Calculated properties

According to r2SCAN meta-GGA, AlSiTeY (P3m1) has a volume of the conventional unit cell of 104.6 Å³ and a number of atoms in the cell of 4.

At the MS2 level, rock-salt BrRb (Fm-3m) shows a volume of the unit cell (Z = 4) of 328.6 Å³ and a volume per atom of 41.08 Å³.

At the DFT (PBEsol) level, IrPt3Si4 (Cm) shows a unit-cell volume (32 atoms) of 468.8 Å³.

At the r2SCAN meta-GGA level, CuNi3Zn4 (I4/mmm) shows a unit cell volume of 188.2 Å³, a number of formula units Z of 2 and a volume per atom of 11.76 Å³.